First-principles data

compound, symmetry, method, result
Ag7SbTe6, R3, r2SCAN+rVV10, ρλ figure of merit along the worst transport axis 47.3 ×10⁻¹⁶ Ω m²
Ca3AgAl3Si2, P-62m, r2SCAN meta-GGA, ρλ figure of merit along the worst transport axis 49.5 ×10⁻¹⁶ Ω m²
Ti13Ge3, Pmm2, r2SCAN meta-GGA, ρλ figure of merit along the worst transport axis 45.5 ×10⁻¹⁶ Ω m²; charge-current spin polarization Pj 5 %
Hf2Ni9Sn, P4/mmm, r2SCAN meta-GGA, ρλ figure of merit along the worst transport axis 165 ×10⁻¹⁶ Ω m²